Calculated properties

Al8C3N4 in R-3m, No. 166 by HSE06 => DOS near E_F (about ±0.4 eV) 0.064 states/eV per atom
As2SbSn in R3m, No. 160, Cd substituting for Sb (Cd_Sb), 1 in 7 by r2SCAN+rVV10 (remark: doubtful: the average over energy may be far from the value at the Fermi level itself, and can even change the other way) => DOS near E_F (about ±0.4 eV) 0.360 states/eV per atom
Rh2PdAuNi4Ge4 in I4mm, -0.8% biaxial strain in the (001) plane by PBEsol => DOS near E_F (about ±0.4 eV) 0.298 states/eV per atom, elastic strain energy 1.484 meV/atom, average in-plane stress (tensile positive) -2.234 GPa
Si3CGe2 in Cm, neutral Ge interstitial, 36-atom cell by LAK => DOS near E_F (about ±0.4 eV) 0.047 states/eV per atom
FeMn2OsSi8 in I4/mmm, No. 139 by TM => DOS near E_F (about ±0.4 eV) 0.439 states/eV per atom
AuLaNiSn2 in Cmme, No. 67 by HSE06 => DOS near E_F (about ±0.4 eV) 0.313 states/eV per atom
ScZn2Zr in Fm-3m, No. 225, neutral Sc vacancy (V_Sc), 32-atom cell by HSE06 => DOS near E_F (about ±0.4 eV) 0.613 states/eV per atom
Ge2LaMnPt in I-4m2, No. 119, -2% biaxial strain in the (001) plane by PBEsol => DOS near E_F (about ±0.4 eV) 0.706 states/eV per atom, maximum site-projected spin moment 3.196 μB, elastic strain energy 8.115 meV/atom, average in-plane stress (tensile positive) -3.375 GPa